Calculated properties

- intermetallic Ca2Ir2Zn3Sn (space group Cm, no. 8): r2SCAN elastic constant C44 41.9 GPa, elastic constant C55 25.4 GPa, elastic constant C66 26.1 GPa, elastic constant C15 2.7 GPa, elastic constant C25 -3.5 GPa, elastic constant C35 -8.4 GPa
- intermetallic ZrAl2Sn(112) (space group I4/mmm, no. 139): r2SCAN specific surface energy 0.88 J/m2
- intermetallic ScIrAl (space group P-62m, no. 189): r2SCAN number of electrons in occupied 3d states per Sc atom 1.8, normalized first moment of the occupied Sc 3d projected density of states about EF -2.59 eV, number of electrons in occupied 5d states per Ir atom 8.2, normalized first moment of the occupied Ir 5d projected density of states about EF -2.98 eV, number of electrons in occupied 3p states per Al atom 2.2, normalized first moment of the occupied Al 3p projected density of states about EF -3.52 eV
- C2H18MnN2O12S2 (space group P-1, no. 2): r2SCAN+U+rVV10 energy above the convex hull 47 meV atom⁻¹, crystal density 2.01 g/cm^3
- Ba2CoB2O6(100) (space group C2/m, no. 12), 4.2 Å film: r2SCAN+rVV10 (remark: not the ground state) surface ionization potential 3.22 eV
- La5GaSe4 (lanthanum gallium selenide) (space group I4/m, no. 87), (100) surface plane, 4.8 Å film: r2SCAN+D4 (remark: doubtful: it includes the strain energy of another functional's geometry) specific surface energy 0.99 J/m2
- La4Au (space group I4/mmm): r2SCAN E_form -0.37 eV per atom
- Zr3Ir2Si3 (zirconium iridium silicide) (space group Cmcm, no. 63): r2SCAN mean interband ε″ (800–2500 nm) 21
- Cs5GaAs2 (space group R-3m): r2SCAN+rVV10 dNN(Ga–As) 2.26 Å, dNN(Cs–As) 3.68 Å, distance between nearest cesium atoms 4.45 Å
- intermetallic AgCu6In (space group P-6m2, no. 187), neutral O interstitial, 24-atom cell, from the pure elements: MACE-MPA-0 (machine-learned potential) ΔEf -0.59 eV
- Cs2Bi2NpS6 (space group C2/m): HSE06 theoretical Eg 2.31 eV
- Cu3SnBr2F6 (space group C2/m, no. 12): r2SCAN+U number of electrons in occupied 4p states per Br atom 5.5, normalized first moment of the occupied Br 4p projected density of states about EF -2.77 eV, number of electrons in occupied 2p states per F atom 5.6, normalized first moment of the occupied F 2p projected density of states about EF -5.28 eV